Computed values

r²SCAN predicts that C2Si3O10 (C2) has a cell volume (30 atoms) of 449.0 Å³ and a volume per atom of 14.97 Å³.
PET-MAD-S 1.6 (machine-learned potential) predicts that GeC (P-6m2) has a cell volume of 96.54 Å³ and a number of formula units Z of 4.
r²SCAN gives TaMoO (P63/mmc) a cell volume of 190.8 Å³ and a number of atoms in the cell of 12.
r²SCAN predicts that Cr2LaCaO6 (Pmn2_1) has a cell volume of 221.8 Å³ and a number of formula units Z of 2.
PET-OMAD-S+D3(BJ) (machine-learned potential) gives Li3P (P6/mmm) a cell volume (Z = 1) of 73.17 Å³.
r²SCAN predicts that Sm3Tb(PO4)4 (Cm) has a cell volume of 600.0 Å³ and a number of formula units Z of 2.
GGA-PBE predicts that inverse spinel SnMg2O4 (Imma) has a cell volume of 334.7 Å³ and a number of atoms in the cell of 28.
r²SCAN predicts that ZnCuYLa (P4mm) has a cell volume (Z = 1) of 93.72 Å³.
r2SCAN+rVV10 gives Mn3SiSe5 (P2_1) a cell volume of 895.7 Å³ and a number of atoms in the cell of 36.
HSE gives TlAgNaPO4 (I-4) a cell volume of 240.0 Å³ and a number of atoms in the cell of 16.
r²SCAN predicts that Ba2OHI (P1) has a cell volume of 294.8 Å³ and a number of formula units Z of 2.
r²SCAN predicts that Ti2P (P-62m) has a cell volume of 132.2 Å³ and a number of formula units Z of 3.
r2SCAN+rVV10 predicts that Cu2Na3Te3 (C2/m) has a cell volume of 764.8 Å³ and a number of formula units Z of 4.
Stillinger-Weber (force field) gives Zn5SSe4 (R3m) a cell volume (hexagonal axes) of 666.2 Å³ and a number of formula units Z of 3.
HSE gives Li3Te2 (P4mm) a cell volume of 120.1 Å³, a number of formula units Z of 1 and a volume per atom of 24.02 Å³.
GGA-PBE predicts that AlIn4P3As2 (R3m) has a cell volume (hexagonal axes) of 792.1 Å³ and a number of formula units Z of 3.
BEEF-vdW predicts that AlBiCl6 (R-3) has a cell volume (hexagonal axes, 24 atoms) of 621.2 Å³.
GGA-PBE gives VMnCu3Sb4 (P6_3/mmc) a cell volume (Z = 2) of 329.4 Å³.
DFT-LDA predicts that Mg2ZrSnO6 (Fm-3m) has a cell volume of 504.9 Å³ and a number of formula units Z of 4.
r²SCAN gives IrTi3C (Imma) a cell volume (20 atoms) of 281.4 Å³ and a volume per atom of 14.07 Å³.
GGA-PBE gives Ni2Ga3Bi2 (R-3m) a cell volume (hexagonal axes, 21 atoms) of 447.1 Å³.
r²SCAN gives K2AgRhF6 (Fm-3m) a cell volume (40 atoms) of 635.3 Å³.
PET-MAD-S 1.6 (machine-learned potential) gives HgCd3S2Te2 (Pmm2) a cell volume of 240.8 Å³ and a number of atoms in the cell of 8.
GGA-PBEsol predicts that Sr (Im-3m) has a cell volume (2 atoms) of 102.0 Å³.
r²SCAN predicts that Gd2BO3F3 (P2_1/c) has a cell volume of 851.0 Å³ and a number of formula units Z of 8.
r²SCAN predicts that AlNa5KAs3 (P2_1/c) has a cell volume of 1010 Å³ and a number of atoms in the cell of 40.
r2SCAN+rVV10 gives HgCa2N (Cmcm) a cell volume of 335.2 Å³ and a number of atoms in the cell of 16.
r²SCAN gives GaMo6Si11 (P2_1/m) a cell volume (Z = 2) of 511.6 Å³.
r²SCAN predicts that Fe2CsO4 (P6_322) has a cell volume of 254.1 Å³ and a number of atoms in the cell of 14.
GGA-PBEsol predicts that Ga3N2As (P3m1) has a cell volume (12 atoms) of 175.4 Å³.
r2SCANh+SOC gives Bi2Mg3CaN6 (P1) a cell volume (12 atoms) of 182.0 Å³ and a volume per atom of 15.17 Å³.
MACE-MPA-0 (machine-learned potential) gives cooperite (PtS) a cell volume (Z = 2) of 76.34 Å³.